Simulation summary

With HSE06 + SOC, we obtain for Sn2PdFeNb2 in #122 an a-axis Seebeck coefficient αa (undoped, T = 600 K) of -8 μV K⁻¹, an a-axis Seebeck coefficient αa (undoped, T = 900 K) of -9 μV K⁻¹, an intrinsic Seebeck coefficient along the c axis at 600 K of -642 μV K⁻¹ and an intrinsic Seebeck coefficient along the c axis at 900 K of -456 μV K⁻¹.

Calculations on Mo2TiSe4S2 in #156 with r2SCAN + SOC (remark: The undoped crystal's own electrons and holes change the coefficient by 10 μV/K or more up to 10²⁰ per cm³ at 300 K, up to 10²⁰ at 600 K and up to 10²¹ at 900 K, and the second set's often at heavier doping and lower temperature too. Those values, of which some even have their sign reversed, hang on the overlap, and on giving electrons and holes the same relaxation time. r2SCAN can close a real gap. HSE06 gives these bands a gap of 0.05 eV) yield an intrinsic S at 300 K of -39 μV K⁻¹ and an intrinsic S at 900 K of 42 μV K⁻¹.